DFT results

BaPd4P2 (space group P42/mnm)
functional: r2SCAN meta-GGA
unit-cell volume (14 atoms): 248.4 Å³

LiNi5 (space group P-62m, No. 189)
functional: MACE-MPA-0 (machine-learned potential)
volume of the unit cell: 65.85 Å³
number of atoms in the cell: 6
volume per atom: 10.98 Å³

rocksalt lead selenide
functional: OFR2
cell volume V: 227.0 Å³
number of formula units Z: 4

Zn4Cd3InGa4 (space group I4mm, No. 107)
functional: r2SCAN+D3(BJ)-ATM
volume of the unit cell (24 atoms): 444.3 Å³

LaAg2GeSb (space group P4/nmm, No. 129)
functional: MACE-MPA-0 (machine-learned potential)
volume of the conventional unit cell: 236.1 Å³
number of formula units Z: 2

Ru2MnGa (space group P4/mmm, No. 123)
functional: r2SCAN meta-GGA
volume of the conventional unit cell (Z = 1): 53.32 Å³

C3H12GaN (space group R3m, No. 160)
functional: DFT-LDA
cell volume (hexagonal axes): 417.6 Å³
number of formula units Z: 3
volume per atom: 8.188 Å³

TiNb2Mo3N6 (space group P3m1)
functional: PET-OMAD-S (machine-learned potential)
unit cell volume (Z = 1): 120.2 Å³

Ag3Sb (space group Pm-3m)
functional: PET-OMat-S (machine-learned potential)
unit cell volume (4 atoms): 78.87 Å³

TiTa2Ru3 (space group P4/mmm, No. 123)
functional: PET-OMAD-S (machine-learned potential)
unit cell volume (6 atoms): 90.02 Å³

Tb2Cr15Ir2 (space group R-3m, No. 166)
functional: DFT (PBE)
volume of the conventional unit cell (hexagonal axes): 788.3 Å³
number of atoms in the cell: 57
volume per atom: 13.83 Å³

SnZnSe2 (space group Pmmn)
functional: optPBE-vdW
conventional cell volume: 221.9 Å³
number of formula units Z: 2
volume per atom: 27.74 Å³

Cd4BeSe2Te3 (space group Imm2, No. 44)
functional: DFT (PBEsol)
unit-cell volume: 582.2 Å³
number of formula units Z: 2

Fe2CoAu (space group Pmmm, No. 47)
functional: MACE-MPA-0 (machine-learned potential)
remark: doubtful: it relaxed to a cell whose proportions differ from the given one's by over 8%
unit-cell volume: 53.61 Å³
number of formula units Z: 1

Pt2Ni2Ru3Rh (space group I4mm, No. 107)
functional: DFT (PBEsol)
unit cell volume (Z = 2): 209.5 Å³

Hg3Zn5S5Se3 (space group P3m1, No. 156)
functional: HSE06 hybrid DFT
cell volume (16 atoms): 372.7 Å³
volume per atom: 23.29 Å³